Q: What does PBE+D3(BJ) give for antimony sulfide [C2/m]?
A: The orientationally averaged effective hole mass (harmonic average) is 0.409 mₑ.

Task: estimate the DFT-r2SCAN result for BInN2 [I-42d] (remark: doubtful).
Answer: orientationally averaged effective hole mass (harmonic average) 0.897 mₑ

Task: estimate the WC result for Li1 Na1 S2 [P6<sub>3</sub>/mmc] (-1.5% biaxial strain in the (0001) plane).
Answer: orientationally averaged effective hole mass (harmonic average) 0.692 mₑ, E(ε) − E(0) 2.103 meV atom⁻¹ and average in-plane stress (tensile positive) -1.172 GPa

Q: What does DFT-PBEsol give for rock-salt NaCl [Fm-3m]?
A: The orientationally averaged effective hole mass (harmonic average) is 1.249 mₑ, the isotropic shear modulus μ (Hill approximation) is 15.21 GPa, the E<sub>Hill</sub> is 38.16 GPa, the elastic constant C<sub>11</sub> is 55.06 GPa, the elastic constant C<sub>12</sub> is 11.29 GPa and the elastic constant C<sub>44</sub> is 11.88 GPa.
Experiment gives NaCl (Fm-3m) a shear modulus of 14.7 GPa (polycrystal, 98% dense), a Young's modulus of 38 GPa (cubic, 293 K, polycrystal average from single-crystal data), a C11 of 48.6 GPa (NaCl type, single crystal), a C12 of 12.3 GPa (rock-salt, single crystal, 293 K) and a C44 of 12.6 GPa (rocksalt, single crystal, adiabatic).

Task: estimate the DFT-PBE result for rubidium telluride [Fm-3m] (on the lattice of Rb2Se) (remark: doubtful).
Answer: orientationally averaged effective hole mass (harmonic average) 1.898 mₑ

Q: What does DFT-PBEsol give for antifluorite sodium telluride (-2.4% biaxial strain in the (001) plane)?
A: The orientationally averaged effective hole mass (harmonic average) is 0.608 mₑ, the E(ε) − E(0) is 5.369 meV atom⁻¹ and the average in-plane stress (tensile positive) is -0.942 GPa.

Q: What does DFT (LDA) give for CuAu-ordered InGaP<sub>2</sub> [P-4m2] (+2% biaxial strain in the (001) plane)?
A: The orientationally averaged effective hole mass (harmonic average) is 0.161 mₑ, the E(ε) − E(0) is 6.223 meV atom⁻¹ and the average in-plane stress (tensile positive) is 2.174 GPa.

Task: estimate the DFT-r2SCAN result for aluminum arsenide.
Answer: orientationally averaged effective hole mass (harmonic average) 0.267 mₑ

Task: estimate the DFT-PBE result for 3C-SiC [F-43m] (+2% uniaxial strain along [110], other dimensions held).
Answer: orientationally averaged effective hole mass (harmonic average) 0.501 mₑ
Experimentally, unstrained SiC (3C, F-43m) has a hole mass of 0.45 m_e.

Q: What does GLLB-SC give for Hg1 Pb1 Se2 [P3m1]?
A: The orientationally averaged effective hole mass (harmonic average) is 0.590 mₑ.

Q: What does DFT (LDA) give for Al4 As3 P1 [R3m]?
A: The orientationally averaged effective hole mass (harmonic average) is 0.269 mₑ.

Q: What does optB88-vdW give for Al1 Ga1 P2 [P-4m2] (+1.2% biaxial strain in the (110) plane)?
A: The orientationally averaged effective hole mass (harmonic average) is 0.254 mₑ, the E(ε) − E(0) is 2.436 meV atom⁻¹ and the average in-plane stress (tensile positive) is 1.489 GPa.

Q: What does DFT-PBEsol give for AgZnPS4 [I-4]?
A: The orientationally averaged effective hole mass (harmonic average) is 0.720 mₑ, the isotropic shear modulus μ (Hill approximation) is 17.68 GPa, the E<sub>Hill</sub> is 46.34 GPa, the elastic constant C<sub>11</sub> is 57.94 GPa and the elastic constant C<sub>12</sub> is 23.32 GPa.

Task: estimate the GLLB-SC result for Cd1 Hg1 Sn1 Te4 [I-4].
Answer: orientationally averaged effective hole mass (harmonic average) 0.114 mₑ

Q: What does PBE+D3(BJ) give for calcium fluoride [Fm-3m] (-2% biaxial strain in the (001) plane)?
A: The orientationally averaged effective hole mass (harmonic average) is 1.902 mₑ, the E(ε) − E(0) is 7.050 meV atom⁻¹ and the average in-plane stress (tensile positive) is -3.796 GPa.

Task: estimate the DFT-PBE result for zinc(II) oxide.
Answer: orientationally averaged effective hole mass (harmonic average) 0.439 mₑ
Experimentally, ZnO (P63mc) has a hole mass of 0.59 m_e (wurtzite, single value).

Task: estimate the DFT-PBE result for Al1 In1 N4 Sc1 Y1 [Cm] (1 + 1 superlattice).
Answer: orientationally averaged effective hole mass (harmonic average) 0.642 mₑ

Q: What does DFT (LDA) give for rock-salt CaS [Fm-3m] (at 0.5 GPa)?
A: The orientationally averaged effective hole mass (harmonic average) is 0.462 mₑ.

Task: estimate the GLLB-SC result for AlBAs2 [R3m].
Answer: orientationally averaged effective hole mass (harmonic average) 0.238 mₑ

Task: estimate the DFT-PBE result for MgHgS2 [P-4m2] (-2% biaxial strain in the (001) plane).
Answer: orientationally averaged effective hole mass (harmonic average) 0.361 mₑ, E(ε) − E(0) 3.148 meV atom⁻¹ and average in-plane stress (tensile positive) -1.012 GPa

Q: What does DFT-PBEsol give for Ge2 Hf1 O8 Zr1 [I-4m2]?
A: The orientationally averaged effective hole mass (harmonic average) is 2.363 mₑ.

Q: What does DFT (LDA) give for N2 Sc1 Y1 [P-4m2]?
A: The orientationally averaged effective hole mass (harmonic average) is 1.196 mₑ.

Task: estimate the DFT-PBE result for Ga3PAs2 [I-4m2].
Answer: orientationally averaged effective hole mass (harmonic average) 0.092 mₑ

Q: What does DFT-r2SCAN give for Mg3ZnO4 [Pm-3m] (-2% biaxial strain in the (001) plane) (remark: doubtful)?
A: The orientationally averaged effective hole mass (harmonic average) is 0.874 mₑ.